DFT-r2SCAN gives Sr<sub>2</sub>ScSbO<sub>6</sub> (P2<sub>1</sub>/c, #14) a number of electrons in occupied 3d states per Sc atom of 1.3, an occupied Sc 3d band centre relative to the VBM of -2.45 eV, a number of electrons in occupied 5s states per Sb atom of 0.7, an occupied Sb 5s band centre relative to the VBM of -7.37 eV, a number of electrons in occupied 5p states per Sb atom of 1.1 and an occupied Sb 5p band centre relative to the VBM of -4.19 eV.
r2SCAN+rVV10 gives Rb2TaBr4F2 (C2/m) a number of electrons in occupied 4p states per Rb atom of 6.0, an occupied Rb 4p band centre relative to the VBM of -11.26 eV, a number of electrons in occupied 5d states per Ta atom of 2.9, an occupied Ta 5d band centre relative to the VBM of -4.25 eV, a number of electrons in occupied 4p states per Br atom of 5.5 and an occupied Br 4p band centre relative to the VBM of -3.49 eV.
DFT-r2SCAN gives intermetallic WCrRuPt (Pmmm, #47) a number of electrons in occupied 5d states per W atom of 4.8, a DOS-weighted average of E − E<sub>F</sub> over occupied W 5d states of -3.25 eV, a number of electrons in occupied 3d states per Cr atom of 5.0, a DOS-weighted average of E − E<sub>F</sub> over occupied Cr 3d states of -2.17 eV, a number of electrons in occupied 4d states per Ru atom of 7.3 and a DOS-weighted average of E − E<sub>F</sub> over occupied Ru 4d states of -2.99 eV.
DFT-r2SCAN gives the strontium platinum gallium germanide Sr<sub>3</sub>PtGa<sub>3</sub>Ge<sub>2</sub> (P-62m, #189) a number of electrons in occupied 5d states per Pt atom of 9.1, a DOS-weighted average of E − E<sub>F</sub> over occupied Pt 5d states of -3.09 eV, a number of electrons in occupied 4s states per Ga atom of 1.3, a DOS-weighted average of E − E<sub>F</sub> over occupied Ga 4s states of -6.06 eV, a number of electrons in occupied 4p states per Ga atom of 2.3 and a DOS-weighted average of E − E<sub>F</sub> over occupied Ga 4p states of -2.81 eV.
r2SCAN+U predicts that the thallium lead neptunium chloride Tl<sub>2</sub>PbNpCl<sub>8</sub> (P2/m, #10) has a number of electrons in occupied 6s states per Tl atom of 1.9, an occupied Tl 6s band centre relative to the VBM of -3.17 eV, a number of electrons in occupied 6p states per Tl atom of 0.7, a number of electrons in occupied 6s states per Pb atom of 2.0, an occupied Pb 6s band centre relative to the VBM of -6.50 eV and a number of electrons in occupied 6p states per Pb atom of 1.2.
DFT-r2SCAN predicts that the sodium cadmium oxide Na<sub>14</sub>Cd<sub>2</sub>O<sub>9</sub> (P-3, #147) has a number of electrons in occupied 4d states per Cd atom of 10, an occupied Cd 4d band centre relative to the VBM of -6.43 eV, a number of electrons in occupied 2p states per O atom of 5.4 and an occupied O 2p band centre relative to the VBM of -0.72 eV.
DFT-r2SCAN predicts that ErCo2B2 (I4/mmm) has a number of electrons in occupied 5d states per Er atom of 2.1, a DOS-weighted average of E − E<sub>F</sub> over occupied Er 5d states of -3.46 eV, a number of electrons in occupied 3d states per Co atom of 7.8, a DOS-weighted average of E − E<sub>F</sub> over occupied Co 3d states of -2.41 eV, a number of electrons in occupied 2p states per B atom of 2.6 and a DOS-weighted average of E − E<sub>F</sub> over occupied B 2p states of -3.59 eV.
DFT-r2SCAN gives the manganese iron cobalt germanide MnFeCoGe (F-43m, #216) a number of electrons in occupied 3d states per Mn atom of 5.9, a DOS-weighted average of E − E<sub>F</sub> over occupied Mn 3d states of -2.42 eV, a number of electrons in occupied 3d states per Fe atom of 6.8, a DOS-weighted average of E − E<sub>F</sub> over occupied Fe 3d states of -2.63 eV, a number of electrons in occupied 3d states per Co atom of 7.9 and a DOS-weighted average of E − E<sub>F</sub> over occupied Co 3d states of -2.49 eV.
DFT-r2SCAN gives the cesium potassium zinc oxide Cs<sub>2</sub>K<sub>4</sub>Zn<sub>2</sub>O<sub>5</sub> (C2/m, #12) a number of electrons in occupied 2p states per O atom of 5.4 and an occupied O 2p band centre relative to the VBM of -1.22 eV.
r2SCAN+U predicts that Rb2NaNpCl6 (P21/c) has a number of electrons in occupied 4p states per Rb atom of 6.0, an occupied Rb 4p band centre relative to the VBM of -10.57 eV, a number of electrons in occupied 6d states per Np atom of 1.7, a number of electrons in occupied 5f states per Np atom of 4.2, an occupied Np 5f band centre relative to the VBM of -0.28 eV and a number of electrons in occupied 3p states per Cl atom of 5.6.
DFT-r2SCAN predicts that intermetallic Y<sub>8</sub>CoGa<sub>2</sub> (C2/m, #12) has a number of electrons in occupied 4d states per Y atom of 2.1, a DOS-weighted average of E − E<sub>F</sub> over occupied Y 4d states of -1.29 eV, a number of electrons in occupied 3d states per Co atom of 7.8, a DOS-weighted average of E − E<sub>F</sub> over occupied Co 3d states of -1.91 eV, a number of electrons in occupied 4s states per Ga atom of 1.2 and a DOS-weighted average of E − E<sub>F</sub> over occupied Ga 4s states of -6.33 eV.
DFT-r2SCAN gives the francium strontium fluoride Fr<sub>4</sub>Sr<sub>3</sub>F<sub>10</sub> (I4/mmm, #139) a number of electrons in occupied 2p states per F atom of 5.8 and an occupied F 2p band centre relative to the VBM of -0.75 eV.
DFT-r2SCAN predicts that the strontium magnesium zinc germanide Sr<sub>2</sub>MgZn<sub>4</sub>Ge<sub>3</sub> (P-4m2, #115) has a number of electrons in occupied 3d states per Zn atom of 10, a DOS-weighted average of E − E<sub>F</sub> over occupied Zn 3d states of -7.68 eV, a number of electrons in occupied 4s states per Ge atom of 1.7, a DOS-weighted average of E − E<sub>F</sub> over occupied Ge 4s states of -8.71 eV, a number of electrons in occupied 4p states per Ge atom of 4.1 and a DOS-weighted average of E − E<sub>F</sub> over occupied Ge 4p states of -2.76 eV.
r2SCAN+rVV10 gives Rb<sub>2</sub>HgTeSe (P2<sub>1</sub>/m, #11) a number of electrons in occupied 4p states per Rb atom of 6.0, an occupied Rb 4p band centre relative to the VBM of -10.96 eV, a number of electrons in occupied 5d states per Hg atom of 9.9, an occupied Hg 5d band centre relative to the VBM of -6.88 eV, a number of electrons in occupied 5s states per Te atom of 1.9 and an occupied Te 5s band centre relative to the VBM of -10.63 eV.
DFT-r2SCAN predicts that intermetallic ZrTaGa (Ima2, #46) has a number of electrons in occupied 4d states per Zr atom of 3.1, a DOS-weighted average of E − E<sub>F</sub> over occupied Zr 4d states of -1.58 eV, a number of electrons in occupied 5d states per Ta atom of 3.9, a DOS-weighted average of E − E<sub>F</sub> over occupied Ta 5d states of -1.53 eV, a number of electrons in occupied 4s states per Ga atom of 1.0 and a DOS-weighted average of E − E<sub>F</sub> over occupied Ga 4s states of -6.84 eV.
r2SCAN+U predicts that Sr<sub>2</sub>La<sub>2</sub>CoFeO<sub>8</sub> (Pm, #6) has a number of electrons in occupied 5d states per La atom of 1.2, an occupied La 5d band centre relative to the VBM of -3.17 eV, a number of electrons in occupied 4f states per La atom of 0.2, an occupied La 4f band centre relative to the VBM of -2.33 eV, a number of electrons in occupied 3d states per Co atom of 7.0 and an occupied Co 3d band centre relative to the VBM of -3.77 eV.